Computed values

When CaMg2Si2 (I4/mmm, #139) is calculated with DFT (r2SCAN), the nearest-neighbour spacing d(Si–Si) is 2.39 Å, the first-neighbor distance r(Mg–Si) is 2.71 Å and the first-neighbor distance r(Ca–Si) is 3.32 Å.

When HgCdF5 (C2/c) is calculated with DFT (r2SCAN), the first-neighbor distance r(Hg–F) is 2.05 Å and the first-neighbor distance r(Cd–F) is 2.15 Å.